Calculated properties

Al3Ga2P3As2 in R3m, no. 160 / SevenNet-l3i5 (machine-learned potential) / lowest zone-center optical phonon frequency (negative if imaginary): 49.22 1/cm
WVTa4 in Pmmm, no. 47, SL with (m, n) = (1, 1) / r²SCAN+D3(BJ)-ATM / near-Fermi-level density of states (DOS, window half-width ≈ 0.4 eV): 1.178 states/eV per atom
VCaP2O7 in P-1, no. 2 / r²SCAN+U / B0: 80 GPa
CrMoV6 in Cmmm, no. 65 / r2SCAN meta-GGA / density of states at the Fermi level: 1.16 per eV per atom
In2BaSe4 in I422, no. 97 / r²SCAN+rVV10 / frequency of the highest phonon mode: 243 1/cm / arithmetic mean of the phonon frequencies: 123 1/cm / Debye temperature from the mean lattice vibrational frequency: 235 K / largest gap in the phonon spectrum: 30 1/cm / vibrational energy at 0 K: 22.8 meV per atom / specific heat capacity at constant volume cV (T = 298 K): 0.247 J g⁻¹ K⁻¹
Sc4Co3B4 in P6/mmm, (10-11) surface / r2SCAN meta-GGA / surface formation energy: 1.8 J m⁻²
KNaSe5 in Cm / r²SCAN+rVV10 / energy above the ground-state hull: 26 meV per atom / cohesion energy: 2.84 eV atom⁻¹ / density: 4.07 g/cm³
O3-type CrNaS2 in R-3m, no. 166 / r2SCAN meta-GGA / formation energy from the elements: -1.3 eV atom⁻¹
LaRhO3(110) deposited on WSe2(0001) / r²SCAN+rVV10 / work per unit area to separate the interface into two free surfaces: 0.64 J m⁻² / shortest interatomic distance across the interface: 2.47 Å / interfacial dipole: -0.23 eV
Rb3AlSb2 in Ibam / r²SCAN+rVV10 / 4p orbital population per Rb atom (occupied states): 6.0 / VBM-referenced center of mass of the occupied Rb 4p partial DOS: -12.24 eV / 3p orbital population per Al atom (occupied states): 2.0 / 5s orbital population per Sb atom (occupied states): 1.6 / VBM-referenced center of mass of the occupied Sb 5s partial DOS: -8.27 eV / 5p orbital population per Sb atom (occupied states): 4.3
Pt3Mg5 in C2/m, no. 12 / r2SCAN meta-GGA / average QTAIM atomic volume of Mg: 6.1 Å3 / average QTAIM atomic volume of Pt: 36.6 Å3
PaAgNa2Se4 in P2/m, no. 10 / r²SCAN + SOC / hole-band spin splitting: 0.00 meV / k-linear spin-splitting coefficient of the valence band: 0.00 eV Å / conduction-band spin splitting: 0.00 meV / CB spin-splitting coefficient α: 0.00 eV Å